Calculated properties

Crystal, Space group, Case, Functional, Remark, Result
Y3RuZn2, P4/mmm, -, r2SCAN, -, ħω_p 4.65 eV; root mean square (RMS) electron velocity on the Fermi surface 4.96 ×10⁵ m/s; product of electrical resistivity ρ and carrier mean free path λ 11.8 ×10⁻¹⁶ Ω m²; lowest Drude plasma frequency 4.25 eV; largest principal value of ωp 4.83 eV; figure of merit ρλ along the optimal transport axis 10.9 ×10⁻¹⁶ Ω m²
RbInSiTe4, P21/m, -, r²SCAN+rVV10, -, ΔE_hull 73 meV per atom; atomisation energy per atom 3.09 eV per atom; mass density 4.75 g cm⁻³; formation energy E_f calculated with spin–orbit coupling (SOC) -0.475 eV per atom
CaSnS2F, P4/nmm, evaluated at temperature T = 600 K, r²SCAN+rVV10, -, frequency at 50% cumulative lattice thermal conductivity for 100 nm grains 100 1/cm; frequency at 90% cumulative lattice thermal conductivity for 100 nm grains 229 1/cm
Nb3Se4, P63/m, single manganese impurity atom, r2SCAN, it replaces Nb, ΔH_soln (at solute saturation) 0.82 eV; ΔV 6.8 Å³ per solute atom; magnetic moment of the solute atom 4.1 μB